Simulation summary

Ca₂ScPuO₆ [#14]; r2SCAN shifted to the HSE06 gap; refractive index n for 589 nm light polarised at 19° to the c axis 2.05; refractive index along the b axis at 589 nm 2.08; refractive index n at 15° from [100] (λ = 589 nm) 2.08